First-principles data

MgCu2SiSe2S2 (Fmm2, #42), holes by r²SCAN + spin-orbit coupling → S at carrier concentration 1e+18 cm⁻³ and T = 600 K 731 μV K⁻¹, S at carrier concentration 1e+19 cm⁻³ and T = 600 K 533 μV K⁻¹, S at carrier concentration 1e+20 cm⁻³ and T = 600 K 341 μV K⁻¹, S at carrier concentration 1e+21 cm⁻³ and T = 600 K 176 μV K⁻¹
TiN/InGaP2 (110) metal-semiconductor junction by r²SCAN with HSE06 band edges (remark: this method failed a lab check: a barrier's change between two contacts on one III–V crystal; this method failed a lab check: a barrier's change between two nitrides or other such compounds on Si or Ge) → n-type SBH 0.60 eV, p-type SBH 1.13 eV
magnesium zinc telluride (Mg2ZnTe3) (Cc, #9) by DFT-r2SCAN → a-axis lattice thermal conductivity at room temperature (r2SCAN, phonon BTE) 11.11 W/m-K, lattice thermal cond. κ_latt ∥ b (T = 300 K, r2SCAN, Boltzmann eq.) 10.25 W/m-K, lattice thermal conductivity along [001] at room temperature obtained by solving the BTE with r2SCAN force constants 11.17 W/m-K, Λ50 at room temperature (phonon BTE, r2SCAN) 265.7 nm, average LTC at room temperature excluding isotope scattering, from r2SCAN Boltzmann transport calculations 11.08 W/m-K, four-phonon (4ph) share of scattering among the phonons responsible for heat transport at room temperature from the Peierls–Boltzmann equation in r2SCAN 16.0 %
ytterbium silver chloride (YbAg3Cl6) (P-1, #2) by DFT-HSE06 → largest absolute integrated magnetization in any Yb atomic sphere 0.98 μB
intermetallic BaAu2In5 (C2/m, #12) by DFT-r2SCAN → modulus of rigidity 20.6 GPa, Young's modulus of elasticity 54.9 GPa, Poisson's ratio 0.33, crystallographic density Dx 8.94 g/cm3, bulk modulus under hydrostatic loading 53.6 GPa, universal anisotropy index A^U 1.3
MgAg2GeS4 (Pmn2_1, #31) by DFT-r2SCAN → cell volume per atom 22 Å3/atom
FeMn3AsP3 (Pm, #6) by DFT-r2SCAN → Mn 3d electron count per atom (filled states) 5.9, occupied Mn 3d band center relative to the Fermi level -2.68 eV, Fe 3d electron count per atom (filled states) 7.0, occupied Fe 3d band center relative to the Fermi level -2.44 eV, As 4s electron count per atom (filled states) 1.6, occupied As 4s band center relative to the Fermi level -12.10 eV
intermetallic LaRhAg (Pmma, #51) by DFT-r2SCAN → imaginary part of the interband dielectric function at 3 eV 12, imaginary part of the interband dielectric function at 5 eV 6.1
nickel iron tantalum oxide (Ni2FeTaO6) (R3, #146) by r²SCAN+U → spacing between the uppermost valence band and the next one of like spin 0.00 eV
lithium palladium antimonide (Li3Pd2Sb) (I4_1/amd, #141) by DFT-r2SCAN → cell volume per atom 15 Å3/atom
4H-SiC, diffusion of Si-site B via Si vacancies, doubly negative, unpaired electrons: 3 by RPA+ on r²SCAN's orbitals (remark: The program warned of lost_moment; this method missed its lab check) → (0 0 1) in-plane migration barrier 3.44 eV
tantalum indium boride (Ta2InB) (P6_3/mmc, #194) by DFT-r2SCAN → Vzz(Ta) 13.1 ×10²¹ V/m², ηQ(Ta) 0.00, magnitude of CQ(Ta) 1008 MHz, highest ν_NQR(Ta) 216 MHz, Vzz(In) -20.7 ×10²¹ V/m², ηQ(In) 0.00
Y3AgO6 (P-1), (001) surface, ending in half a plane of Ag over O, from the bulk band edges by DFT-HSE06 → surface ionization potential (IP) 6.9 eV
HfSSe (P-3m1, #164) by rVV10 → cell volume per atom 24 Å3/atom
Ca2GeSe4 (P2_1, #4) by r²SCAN+rVV10 → electron mass parallel to the b-axis 0.47 mₑ, electron effective mass in a direction tilted 3 degrees from the c axis 0.54 mₑ, electron eff. mass (3° off the (100) normal) 1.6 mₑ
intermetallic Zr2Ta4Al7 (R-3m, #166) by DFT-r2SCAN → crystallographic density Dx 8.25 g/cm3, energy relative to the most stable decomposition products 23 meV/atom, E_coh 5.68 eV atom⁻¹, DOS at the Fermi level 0.59 per eV per atom
LaMn3Cr4O12 (Im-3) by r²SCAN+U → heat of formation -2.5 eV atom⁻¹
Cs2PuI5Cl (Cm) by r²SCAN+U → Cs 5p electron count per atom (filled states) 6.0, cesium 5p band centre (filled states only, valence band top at zero) -7.36 eV, Pu 6d electron count per atom (filled states) 2.4, Pu 5f electron count per atom (filled states) 5.0, plutonium 5f band centre (filled states only, valence band top at zero) -1.91 eV, I 5p electron count per atom (filled states) 5.3
BiPb4SbBr2 (P2/m, #10) by PET-OMat-S (machine-learned potential) → cell volume per atom 35 Å3/atom
intermetallic MgZn14Ga (Amm2, #38) by DFT-r2SCAN → unscreened Drude plasma frequency ħω_p 7.55 eV, lowest principal unscreened plasma frequency 6.66 eV, position of the lowest plasmon resonance 12.74 eV, negative of the ratio of the real to the imaginary part of the permittivity at 633 nm 0.82, solar absorptivity of the opaque material 19 %, visible light transmission (VLT) through a 10 nm film 7 %
zinc-blende CdTe (F-43m), Ag on Cd's site next to P on Te's site by DFT-r2SCAN → minimum computed energy of the pair at 5.44 Å relative to the pair at its shortest separation (total charge -2) -0.25 eV
tetragonal Ga2AsP (001) [zincblende (100)] covered by orthorhombic K2Se3 (010) by r²SCAN+rVV10 → interfacial work of separation 0.739 J m⁻², minimum distance across the interface d_min 2.30 angstrom, dipole potential step across the interface -0.531 eV
lead lanthanum telluride (PbLa2Te4) (I-42d, #122) by DFT-HSE06 → calculated minimum direct band gap 1.79 eV
CaYO4B (Pnma, #62) by DFT-r2SCAN → B–O nearest-neighbor distance 1.38 angstrom, Y–O nearest-neighbor distance 2.19 angstrom, Ca–O nearest-neighbor distance 2.22 angstrom
tin zinc telluride (Sn2Zn3Te5) (I-4m2, #119) by DFT-HSE06 → calculated smallest direct gap 1.169 eV
indium bismuth selenide (InBiSe2) (R-3m, #166), (10-10)-oriented surface, 6.1 Å film by DFT-HSE06 → surface EA 3.8 eV
ordered Nb7W0.5Mo0.5 (Cmmm, #65) by DFT-r2SCAN → optical absorption per unit volume of a small spherical particle in water between 400 and 700 nm 12 μm²/μm³, optical absorption per unit volume of a small spherical particle in water between 700 and 1350 nm 4.4 μm²/μm³
yttrium scandium nitride (YScN2) (R-3m, #166), (10-17)-oriented surface, top layer a half-occupied layer of Sc, then N by DFT-r2SCAN → surface relaxation Δz of the outer Sc atoms (relative to the slab center, outward positive) -0.09 angstrom
ordered Sr2PI0.5Br0.5 (R-3m, #166) by r²SCAN+rVV10 → heat of formation -1.8 eV atom⁻¹
tungsten palladium nickel germanide (WPdNi2Ge2) (P4mm, #99) by rMS-RPBEl → density of states within about 0.2 eV of the Fermi energy 0.762 states/eV per atom
intermetallic RbMg4Bi3 (P4/mmm, #123) by DFT (LDA) → calculated smallest direct gap 0.469 eV
PtLa4PTe2 (P2/m, #10) by r²SCAN+rVV10 → compression modulus 64 GPa